{"formula": "Sc₃HfIr₂", "sg": "Pmc2₁", "xc": "r²SCAN", "n(Sc 3d) per atom summed over filled states": 1.8, "mean energy of the filled scandium 3d states measured from the Fermi level [eV]": -2.00, "n(Hf 5d) per atom summed over filled states": 2.9, "mean energy of the filled hafnium 5d states measured from the Fermi level [eV]": -2.27, "n(Ir 5d) per atom summed over filled states": 8.1, "mean energy of the filled iridium 5d states measured from the Fermi level [eV]": -2.91}
{"formula": "Ca5NbN5", "sg": "Pbcm", "xc": "r²SCAN", "n(Nb 4d) per atom summed over filled states": 3.2, "Nb 4d-band center vs. VBM (occupied states) [eV]": -2.65, "n(N 2p) per atom summed over filled states": 4.6, "N 2p-band center vs. VBM (occupied states) [eV]": -1.36}
{"formula": "Ag₂AuZn₆", "sg": "C2/c", "xc": "r²SCAN", "n(Ag 4d) per atom summed over filled states": 9.9, "mean energy of the filled silver 4d states measured from the Fermi level [eV]": -5.69, "n(Au 5d) per atom summed over filled states": 9.8, "mean energy of the filled gold 5d states measured from the Fermi level [eV]": -5.52, "n(Zn 3d) per atom summed over filled states": 10, "mean energy of the filled zinc 3d states measured from the Fermi level [eV]": -8.03}
{"formula": "CaNiAgGe", "sg": "P4/nmm", "xc": "r²SCAN", "n(Ni 3d) per atom summed over filled states": 8.9, "mean energy of the filled nickel 3d states measured from the Fermi level [eV]": -2.23, "n(Ag 4d) per atom summed over filled states": 9.9, "mean energy of the filled silver 4d states measured from the Fermi level [eV]": -4.87, "n(Ge 4s) per atom summed over filled states": 1.6, "mean energy of the filled germanium 4s states measured from the Fermi level [eV]": -8.96}
{"formula": "Nb₃VGa₂C₂", "sg": "P3m1", "xc": "r²SCAN", "n(Ga 4p) per atom summed over filled states": 2.1, "mean energy of the filled gallium 4p states measured from the Fermi level [eV]": -3.07, "n(C 2p) per atom summed over filled states": 3.2, "mean energy of the filled carbon 2p states measured from the Fermi level [eV]": -4.69}
{"formula": "Cu₄PdS₄", "sg": "I4̄2m", "xc": "r²SCAN", "n(Cu 3d) per atom summed over filled states": 9.6, "mean energy of the filled copper 3d states measured from the Fermi level [eV]": -2.73, "n(Pd 4d) per atom summed over filled states": 9.1, "mean energy of the filled palladium 4d states measured from the Fermi level [eV]": -3.29, "n(S 3p) per atom summed over filled states": 4.8, "mean energy of the filled sulfur 3p states measured from the Fermi level [eV]": -4.06}
{"formula": "Ba₂Eu(AsO₄)₂", "sg": "R3̄m", "xc": "r²SCAN", "n(Ba 5p) per atom summed over filled states": 5.9, "Ba 5p-band center vs. VBM (occupied states) [eV]": -14.82, "n(Eu 5d) per atom summed over filled states": 0.7, "Eu 5d-band center vs. VBM (occupied states) [eV]": -6.58, "n(Eu 4f) per atom summed over filled states": 7.0, "Eu 4f-band center vs. VBM (occupied states) [eV]": -0.09}
{"formula": "BaZn₂In₂", "sg": "I4/mmm", "xc": "r²SCAN", "n(Ba 5p) per atom summed over filled states": 6.0, "mean energy of the filled barium 5p states measured from the Fermi level [eV]": -13.65, "n(Zn 3d) per atom summed over filled states": 10, "mean energy of the filled zinc 3d states measured from the Fermi level [eV]": -7.33, "n(In 5s) per atom summed over filled states": 1.5, "mean energy of the filled indium 5s states measured from the Fermi level [eV]": -5.48}